diamond-cubic carbon in No. 227, diffusion of C-site In via C vacancies, +1 charge state / HSE06 (remark: At the highest saddle the closed shell isn't the lowest electronic state) / Em (3D) 11.26 eV
alpha-quartz silicon dioxide in No. 154, Zr_Si-B_Si complex / PBE0 (remark: the host may rearrange around B_Si–Zr_Si(+1)) / E(1+/0) - E_VBM 0.74 eV
monoclinic KAsSeS in No. 9 / r²SCAN+rVV10 shifted to the HSE06 gap / refractive index along the a axis at 589 nm 2.45 / nb(589 nm) 2.54 / RI (λ = 589 nm, ⊥ ab plane) 2.95
orthorhombic GaScMgS₄ in No. 62, Ga 2p level, reference: gallium, in space group 64 / r2SCAN / electron binding energy with the valence band edge Ev taken as zero 1116.34 eV / binding energy shift ΔEB -0.06 eV / initial-state core-level shift -1.20 eV / screening correction to the initial-state core-level shift 1.14 eV
Ba3(PO4)2 in R-3m, Sr on Ba's site, site 3a at 0 0 0, in the growth that favours it most / r²SCAN with HSE06 band edges (remark: further charges may be stable) / formation energy for EF in the middle of the band gap 0.03 eV
orthorhombic GaZnHf₂ in No. 38 / r2SCAN / product of resistivity and electron mean free path along the least favourable axis 17.7 ×10⁻¹⁶ Ω m²
tetragonal Ti₂Si in No. 140 / PBEsol / cell volume per atom 15 A^3/atom
Y2ZnS4 in Pnma / r2SCAN / shear modulus G 29.5 GPa / Young's modulus of elasticity 77.6 GPa / Poisson ratio 0.32 / density 3.67 g cm⁻³ / bulk modulus (K) 70.1 GPa / elastic anisotropy (universal index) 0.03
I41/amd Sn(110) on C2/c Y2SiO5(11-1), fit 2 / r²SCAN+rVV10 / shortest nearest-neighbour distance across the interface 2.13 Å / interfacial dipole 1.36 eV
cubic GaNbMn₂ (331) surface in No. 225 / r²SCAN+rVV10 / WF 3.9 eV
C12H8IN3 in P-1 / HSE06 / theoretical energy gap 3.8 eV
Ca3Mn6SI17 in Cm / PBEsol+DMFT / maximum long-time d-shell magnetic moment in the paramagnetic phase 4.865 μB / largest instantaneous d-shell magnetic moment 4.878 μB
HoRu4B4 in I41/acd / r2SCAN / intraband plasma frequency 2.19 eV / Fermi-surface rms average of vF 1.61 ×10⁵ m/s / resistivity–mean free path product (ρλ) 17.8 ×10⁻¹⁶ Ω m² / minimum plasma frequency 1.81 eV / ωp,max 2.35 eV / product of bulk resistivity and mean free path (ρ0λ) along the optimal axis 15.6 ×10⁻¹⁶ Ω m²
orthorhombic Cd₁₁Ge₂Te₁₁ in No. 25 / r²SCAN+rVV10 with independent particles and HSE06's gap, where absorption reaches 1 per μm / photon energy at which the absorption coefficient reaches 1 μm⁻¹ 1.10 eV
tetragonal Ga₂Ag₆Ca in No. 123 / r2SCAN / interband contribution to ε2 at 3 eV 4.4 / interband contribution to ε2 at 5 eV 4.6
wurtzite boron phosphide in No. 186 / r2SCAN / formation enthalpy -0.5 eV/atom; vs measured: BP (cubic, F-43m): formation enthalpy -29 kcal/mol, or -0.629 eV/atom (295 K, from violet phosphorus)
ZrTiSn in P4/nmm / r2SCAN / volume-normalised absorption cross-section of a small spherical particle in water over 400–700 nm 15 μm²/μm³ / volume-normalised absorption cross-section of a small spherical particle in water over 700–1350 nm 5.1 μm²/μm³
hexagonal MgSHI in No. 186 / r²SCAN+rVV10 / n-type DOS effective mass 0.99 m0 / conduction-band effective DOS at 300 K 2.5e+19 per cm³ / energy separation between the two lowest conduction bands 0.24 eV / hole mass 1.6 m0 / hole density-of-states effective mass 3.4 m0 / hole effective density of states (Nv) at 300 K 1.6e+20 per cm³
CdPtF6 in P-31c, on the lattice of ZnPtF6 / PBEsol / average electron effective mass 1.94 m0
tetragonal Cu₂La₂O₅ in No. 84 / r2SCAN / rms displacement of La along c at 298 K 0.071 Å / root mean square atomic displacement (La, ⊥ c, 298 K) 0.071 Å / rms displacement of Cu along c at 298 K 0.067 Å / root mean square atomic displacement (Cu, ⊥ c, 298 K) 0.076 Å / rms displacement of O along c at 298 K 0.076 Å / root mean square atomic displacement (O, ⊥ c, 298 K) 0.087 Å
monoclinic PdSeS in No. 9 / r²SCAN+rVV10 / density 6.28 g cm⁻³ / E_coh 3.72 eV/atom
orthorhombic Al₂La₃ (013) surface in No. 71 / r2SCAN / γ_surf 0.9 J m⁻²
monoclinic zirconium oxide, Fᵢ-F_O complex / HSE06 (remark: F_O–F_i can rearrange into a lower defect; shallow levels aren't counted) / minimum stable defect charge q -1 e
tetragonal SnBeAg₂S₄ in No. 82, n-type conduction / r²SCAN + spin-orbit coupling / largest ratio of power factor to scattering time at 300 K 1.8 ×10¹⁰ W/(m K² s) / largest ratio of power factor to scattering time at 600 K 7.0 ×10¹⁰ W/(m K² s) / largest ratio of power factor to scattering time at 900 K 13 ×10¹⁰ W/(m K² s)
Pd5SiBi in P4/mmm / r2SCAN / closest Pd–Si contact distance 2.44 Å / closest Pd–Bi contact distance 2.83 Å
Ca8In in I4/mmm / r2SCAN / indium 5s occupation number per atom 1.7 / band center ε_5s − EF of occupied In states -4.97 eV / indium 5p occupation number per atom 3.9 / band center ε_5p − EF of occupied In states -1.09 eV
Y(SeO3)F in P21/c / r²SCAN+rVV10 / cell volume per atom 13 A^3/atom
trigonal NaCsGeF₆ in No. 149 / PET-MAD-S 1.6 (machine-learned potential) / GH 9.97 GPa / Young's modulus E in the Hill approximation 26.49 GPa / C11 39.13 GPa / C12 22.78 GPa / C13 17.57 GPa / C33 38.00 GPa
glassy O₆₀Sr₂₀Ti₂₀, point defect Al_Ti, mean value for the sites sampled / HSE06 (remark: this method missed its lab check; a learned potential made the glass; often inside a band) / vertical defect level above Ev, charge state -1 to 0 -0.02 eV / vertical transition level (-1 → 0), depth below the conduction band minimum 4.87 eV
orthorhombic Ir₂Co in No. 71 / r2SCAN / EFG tensor eigenvalue Vzz for Co -1.13 ×10²¹ V/m² / magnitude of the Co quadrupole coupling constant 11.5 MHz / highest pure quadrupole resonance frequency of cobalt 2.43 MHz
cubic Be₃ZnTe₄ in No. 215, point defect N_Te / HSE06 / acceptor ionization energy (0/1-) 0.12 eV / E_CBM - E(0/1-) 2.59 eV
triclinic C₂H₄CuN₈O₂ (100) surface in No. 2, H-terminated, with 2 N beneath, from the bulk band edges / r²SCAN+rVV10 / valence band maximum below the vacuum level 7.1 eV